Simulation summary

According to r2SCAN+rVV10, ordered In0.2Ga0.8Sb in R3m has a Sb 5s electron count per atom (filled states) of 1.4, a centroid of the occupied Sb 5s PDOS (E_VBM = 0) of -9.76 eV, a Sb 5p electron count per atom (filled states) of 3.4 and a centroid of the occupied Sb 5p PDOS (E_VBM = 0) of -3.08 eV.